compound & symmetry & method & remark & result \\
\hline
tetragonal Ca$_2$Na$_5$ & I4/mmm & DFT-r2SCAN & - & net magnetic moment 0.00 μB/formula unit \\
monoclinic GeO$_6$Tc$_2$ & C2/m & DFT-HSE06 & - & magnetic moment per formula unit 0.00 μB \\
trigonal CaO$_6$PuSc & P-31c & DFT-r2SCAN & - & magnetic moment 1.00 μB per formula unit \\
BaVO2 & R-3m & DFT (LDA) & not the ground state & total magnetic moment per formula unit 2.02 μB \\